Compound	Space group	Functional	Remark	Result
Cs2PbGeBr6	I4/m	PBE	-	unit-cell volume (Z = 2) 775.7 Å³; volume per atom 38.78 Å³
Zr2IrPtCu2Al2	P-4m2	r2SCAN+rVV10	-	unit cell volume (8 atoms) 124.8 Å³
Y3In2Al3O12 (yttrium indium aluminum oxide)	Ia-3d	r2SCAN	-	unit-cell volume (Z = 8) 1923 Å³
rutile-type NiF2	-	PBE	-	unit-cell volume (Z = 2) 68.98 Å³; volume per atom 11.50 Å³
monoclinic HfO2	P21/c	MACE-MPA-0+D3(BJ) (machine-learned potential)	-	conventional cell volume (12 atoms) 138.8 Å³; volume per atom 11.57 Å³
InAlPAs	P3m1	r2SCAN0	-	unit-cell volume 95.23 Å³; number of atoms in the cell 4
Ga3PAs2	Cc	PBE	-	unit cell volume 544.6 Å³; number of formula units Z 4
BaCaCdP2 (barium calcium cadmium phosphide)	Cmc21	PBEsol	-	unit cell volume (Z = 4) 513.0 Å³; volume per atom 25.65 Å³
AlTaO4	C2/m	r2SCAN+rVV10	-	volume of the conventional unit cell 280.3 Å³; number of atoms in the cell 24; volume per atom 11.68 Å³
Mn2WO4 (manganese tungsten oxide)	P21/c	r2SCAN+U	-	cell volume V 159.0 Å³; number of formula units Z 2
C16H22S8	P-1	HSE06+D3(BJ)	doubtful: the cell isn't fully relaxed	volume of the conventional unit cell (Z = 1) 533.6 Å³
Ta2VN3 (tantalum vanadium nitride)	P-62c	LAK	-	unit cell volume 132.0 Å³; number of atoms in the cell 12
Cu2HgSnTe3Se	Cm	optPBE-vdW	-	unit cell volume (16 atoms) 485.1 Å³
ZrSnSe3 (zirconium tin selenide)	C2/m	r2SCAN+rVV10	-	unit cell volume (20 atoms) 579.4 Å³; volume per atom 28.97 Å³
Sr2IrZn intermetallic	Amm2	PBEsol	-	volume of the conventional unit cell 214.4 Å³; number of atoms in the cell 8; volume per atom 26.80 Å³
Ti7C4O4	P3m1	r2SCAN+rVV10	-	unit cell volume (15 atoms) 154.5 Å³